DFT results

compound & symmetry & method & result \\
\hline
Ta5 W1 & C2/m & PET-MAD-S 1.6 (machine-learned potential) & unit-cell volume 212.4 Å³; number of atoms in the cell 12; volume per atom 17.70 Å³ \\
Bi2FeCrO6 & R3 & r2SCAN meta-GGA & unit-cell volume (hexagonal axes) 366.0 Å³; number of formula units Z 3 \\
Sb2 Si1 Zn1 & I$\bar{4}$2d & HSE06 hybrid DFT & unit-cell volume 441.1 Å³; number of atoms in the cell 16 \\
Ir1 La6 O12 & R$\bar{3}$ & DFT (PBEsol) & unit-cell volume (hexagonal axes) 890.8 Å³; number of atoms in the cell 57 \\
Ag1 Cu1 Y1 & C2/m & vdW-DF2 & unit-cell volume 260.6 Å³; number of formula units Z 4 \\
Ga1 In3 S1 Se2 Te1 & Pm & r2SCAN meta-GGA & unit-cell volume 219.9 Å³; number of formula units Z 1 \\
VNiCl4I2 & C2/m & rVV10 & unit-cell volume 426.5 Å³; number of formula units Z 2 \\
Al1 Zn3 & R$\bar{3}$m & DFT (PBEsol) & unit-cell volume (hexagonal axes, Z = 3) 177.0 Å³ \\
Al1 O3 Si1 & P$\bar{3}$1m & r²SCAN0 & unit-cell volume (10 atoms) 105.7 Å³ \\
LaB6 & Pm-3m & r2SCAN meta-GGA & unit-cell volume (Z = 1) 71.60 Å³ \\
güggenite (Cu$_{2}$MgO$_{3}$) & - & r²SCAN+U & unit-cell volume (12 atoms) 118.9 Å³ \\
Cs2KGaF6 & Fm-3m & DFT (PBE) & unit-cell volume (40 atoms) 768.8 Å³ \\